First-principles data

Crystal & Symmetry & Theory & Result \\
\hline
CaZnOS & P6$_3$mc, No. 186 & Boltzmann equation in the hybrid HSE06 & share of the lattice thermal conductivity that is tunnelling between modes at 300 K by the Boltzmann equation in HSE06 1.85 %; ratio of the best direction's lattice thermal conductivity to the worst's at 300 K by the Boltzmann equation in HSE06 1.34; lattice thermal conductivity in HSE06 at 300 K in the worst direction 5.34 W/(m K); mean width of the phonons, as a share of their frequency, at 300 K by the Boltzmann equation in HSE06 1.74 %; mean lattice thermal conductivity at 300 K by the Boltzmann equation in HSE06 6.54 W/(m K) \\
Y$_2$O$_2$S & Immm, No. 71 & Boltzmann equation in the hybrid HSE06 & share of the lattice thermal conductivity that is tunnelling between modes at 300 K by the Boltzmann equation in HSE06 1.37 %; ratio of the best direction's lattice thermal conductivity to the worst's at 300 K by the Boltzmann equation in HSE06 2.45; lattice thermal conductivity in its worst direction at 300 K by the Boltzmann equation in HSE06 5.88 W/(m K); mean width of the phonons, as a share of their frequency, at 300 K by the Boltzmann equation in HSE06 1.82 %; mean lattice thermal conductivity in HSE06 at 300 K 10.9 W/(m K) \\
Mg3MoN4 & Pmn21 & Boltzmann equation in the hybrid HSE06 & share of the lattice thermal conductivity that is tunnelling between modes at 300 K by the Boltzmann equation in HSE06 0.74 %; ratio of the best direction's lattice thermal conductivity to the worst's at 300 K by the Boltzmann equation in HSE06 1.26; lattice thermal conductivity in HSE06 at 300 K in the worst direction 33.09 W/(m K); mean width of the phonons, as a share of their frequency, at 300 K by the Boltzmann equation in HSE06 0.67 %; mean lattice thermal conductivity at 300 K by the Boltzmann equation in HSE06 38.28 W/(m K) \\
InGaN$_2$ & Pmc2$_1$, No. 26 & Boltzmann equation in the hybrid HSE06 & share of the lattice thermal conductivity that is tunnelling between modes at 300 K by the Boltzmann equation in HSE06 0.09 %; ratio of the best direction's lattice thermal conductivity to the worst's at 300 K by the Boltzmann equation in HSE06 1.37; lattice thermal conductivity in its worst direction at 300 K by the Boltzmann equation in HSE06 67.85 W/(m K); mean width of the phonons, as a share of their frequency, at 300 K by the Boltzmann equation in HSE06 0.27 %; mean lattice thermal conductivity in HSE06 at 300 K 78.6 W/(m K) \\